DFT results

formula; symmetry; theory; remark; result
rock-salt CaO; Fm-3m; r2SCANh; -; total spin moment 0.00 μB/formula unit
Mn-Ga-Al-In compound Mn₄Ga₄AlIn₃; #44; DFT-r2SCAN; not the ground state; magnetic moment 12.45 μB/formula unit